DFT results

Within r2SCAN, Ni2Pd2GeSi (P4mm) (remark: metallic, and in good metals electrons carry most of the heat) is found to have a Wiedemann–Franz electronic thermal conductivity at 300 K of 68 W/(m K), a Pugh ratio (K/G) of 2.77, a longitudinal sound velocity of 5.50 km/s, a shear-wave speed cs of 2.72 km/s, an average sound speed v_avg of 3.05 km/s, a Debye temperature θD of 386 K and a theoretical minimum κL of 1.1 W/(m K). Within r2SCAN, cubic Ca3MgO (calcium magnesium oxide) (Pm-3m, No. 221) (remark: metallic, and in good metals electrons carry most of the heat) is found to have a Wiedemann–Franz electronic thermal conductivity at 300 K of 46 W/(m K), a Pugh ratio (K/G) of 1.67, a longitudinal sound velocity of 6.02 km/s, a shear-wave speed cs of 3.48 km/s, an average sound speed v_avg of 3.86 km/s, a Debye temperature θD of 396 K and a theoretical minimum κL of 0.86 W/(m K).